formula & space group & theory & result \\
\hline
Mg2AuZn & Fm-3m & r2SCAN meta-GGA & unit cell volume 276.5 Å³; number of formula units Z 4 \\
BaMgAu2Zn & No. 119 & r2SCAN+SOC & unit cell volume 236.8 Å³; number of formula units Z 2; volume per atom 23.68 Å³ \\